{"formula": "F4 In2 V1", "sg": "I4/mmm, tetragonal", "xc": "r²SCAN+U", "field gradient Vzz (In) [×10²¹ V/m²]": -0.68, "field gradient's asymmetry (In)": 0.01, "quadrupole coupling size (In) [MHz]": 12.7, "highest NQR line (In) [MHz]": 2.12, "field gradient Vzz (V) [×10²¹ V/m²]": -0.87, "field gradient's asymmetry (V)": 0.00}
{"formula": "Ba1 Cr3 O14 P4", "sg": "P2_1/c, monoclinic", "xc": "r²SCAN+U", "volume [Å³ per atom]": 13}
{"formula": "Hg3 I8 Rb2", "sg": "Cm, monoclinic", "xc": "r²SCAN+rVV10", "electrons per atom (filled shells, Rb 4p)": 6.0, "band centre from the valence band top (filled shells, Rb 4p) [eV]": -10.06, "electrons per atom (filled shells, Hg 5d)": 10, "band centre from the valence band top (filled shells, Hg 5d) [eV]": -6.18, "electrons per atom (filled shells, I 5p)": 5.5, "band centre from the valence band top (filled shells, I 5p) [eV]": -1.36}
{"formula": "B1 O3 Sb1", "sg": "Cc, monoclinic", "xc": "DFT-r2SCAN", "remark": "signs depend on the cell's orientation", "second-harmonic coefficient (d33) [pm/V]": 6.28, "second-harmonic coefficient (d12) [pm/V]": 3.67, "second-harmonic coefficient (d31) [pm/V]": 3.03, "second-harmonic coefficient (d32) [pm/V]": 1.14, "second-harmonic coefficient (d11) [pm/V]": -0.48, "second-harmonic coefficient (d13) [pm/V]": -0.20}
{"formula": "Ag2 Ge1 Mg1 Te4", "sg": "I-4, tetragonal", "xc": "r²SCAN+rVV10", "lattice thermal conductivity in its best direction at 300 K by the Boltzmann equation in r2SCAN [W/(m K)]": 0.93}
{"formula": "Mg4 S1 Te3", "sg": "Pmn2_1, orthorhombic", "case": "F at the S position (FS), at the defect's most favorable μ limit", "xc": "r²SCAN+rVV10 with HSE06 band edges", "formation energy with Fermi level at valence band top (charge +1) [eV]": -0.50, "formation energy with Fermi level at valence band top (charge 0) [eV]": 1.74, "formation energy with Fermi level at valence band top (charge -1) [eV]": 4.19}
{"formula": "rubidium hydrogen sulfate", "sg": "P2_1/c, monoclinic", "xc": "DFT-r2SCAN", "electrons per atom (filled shells, O 2p)": 4.9, "band centre from the valence band top (filled shells, O 2p) [eV]": -2.70}
{"formula": "B1 La1 Pt2", "sg": "P6_222, hexagonal", "xc": "DFT-r2SCAN", "field gradient Vzz (La) [×10²¹ V/m²]": 7.01, "quadrupole coupling size (La) [MHz]": 34.9, "highest NQR line (La) [MHz]": 7.45, "field gradient Vzz (B) [×10²¹ V/m²]": 0.86, "field gradient's asymmetry (B)": 0.73}
{"formula": "wurtzite AlN", "sg": "P63mc", "case": "Ga on Al's site next to interstitial N", "xc": "DFT-HSE06", "binding energy (positive if they attract) (Ga_Al(0) + N_i(+3) → Ga_Al–N_i(+3)) [eV]": 0.29, "binding energy (positive if they attract) (Ga_Al(0) + N_i(+2) → Ga_Al–N_i(+2)) [eV]": 0.18, "binding energy (positive if they attract) (Ga_Al(0) + N_i(+1) → Ga_Al–N_i(+1)) [eV]": -0.01, "binding energy (positive if they attract) (Ga_Al(0) + N_i(0) → Ga_Al–N_i(0)) [eV]": -0.08, "binding energy (positive if they attract) (Ga_Al(0) + N_i(-1) → Ga_Al–N_i(-1)) [eV]": -0.06, "binding energy (positive if they attract) (Ga_Al(0) + N_i(-3) → Ga_Al–N_i(-3)) [eV]": 0.01}
{"formula": "Fe1 Sc1 Si1", "sg": "Pnma, orthorhombic", "xc": "DFT-r2SCAN", "formation energy [eV per atom]": -0.6}
{"formula": "Cs3 K1 Na4 Se2 Te2", "sg": "I4mm, tetragonal", "xc": "PBEsol+D3(BJ)", "computed band gap [eV]": 2.0}
{"formula": "Sr2CuGe2O7", "sg": "P-421m", "xc": "DFT-HSE06", "electronic permittivity": 3.04, "refractive index": 1.74, "birefringence": 0.050, "reflectance below the gap": 0.073, "electronic polarisability [Å³ per formula unit]": 17.3}
{"formula": "Bi1 P1 Se4", "sg": "C2/c, monoclinic", "xc": "r²SCAN+rVV10", "energy above hull [meV/atom]": 133, "cohesive energy [eV/atom]": 2.94, "density [g/cm³]": 5.05, "formation energy with spin-orbit coupling [eV/atom]": -0.084}
{"formula": "FeIrB", "sg": "Fdd2", "xc": "r²SCAN+SOC", "orbital moments (spins along a, Ir) [μB]": 0.023, "orbital moments (spins along a, B) [μB]": 0.002, "orbital moments (spins along b, B) [μB]": 0.001}
{"formula": "Nb1 V1", "sg": "Pm-3m, cubic", "xc": "DFT-r2SCAN", "formation energy [eV per atom]": 0.0}
{"formula": "As3 Sr2 Zn2", "sg": "C2/m, monoclinic", "case": "Se at the As position (SeAs), 4i site, fractional coordinates 0.35, 0, 0.71, growth regime where this defect forms most readily", "xc": "r²SCAN with HSE06 band edges", "formation energy with Fermi level at valence band top (charge +1) [eV]": 1.01, "formation energy with Fermi level at valence band top (charge 0) [eV]": 1.66}